Crystal; Functional; DFT energy gap change ΔE_g (initial phase → chalcopyrite) [eV]; Volume change on transformation to the chalcopyrite structure [%]
O3-NaScO2; the relaxation of a second structure type (r²SCAN); -0.08; 30.2